First-principles data

HgLi4N2 (R-3m, no. 166); TM; hole effective mass (harmonic mean over directions): 1.136 mₑ
Zn3Mg2S4Se (R3m, no. 160); r2SCAN; hole effective mass (harmonic mean over directions): 0.452 mₑ
C12H10Cl2HgN2O4 (P-1, no. 2); rVV10 (remark: doubtful); hole effective mass (harmonic mean over directions): 2.327 mₑ
CdSr2AsSb (Cmc21, no. 36); PBEsol; hole effective mass (harmonic mean over directions): 0.254 mₑ; arithmetic mean of the Voigt and Reuss shear moduli: 23.61 GPa; Hill Young's modulus EH: 59.23 GPa; VRH Poisson's ratio: 0.255; longitudinal acoustic velocity (polycrystalline average): 3.674 km/s